DFT results

HSE06 gives Cu2O(PO4) (space group Pnnm) a calculated minimum vertical gap between the valence and conduction bands of 1.57 eV.

PBEsol gives rhombohedral TiTaNb$_2$Mo$_4$ (space group R-3m, #166) an elastic tensor component C$_{33}$ of 290.1 GPa, an elastic tensor component C$_{44}$ of 77.43 GPa, a Poisson's ratio from the Hill-averaged bulk and shear moduli of 0.374, a longitudinal sound velocity v$_l$ (polycrystalline) of 5.434 km/s, a transverse wave speed c$_T$ in a polycrystalline solid of 2.435 km/s and a Θ$_D$ (elastic) of 324.1 K.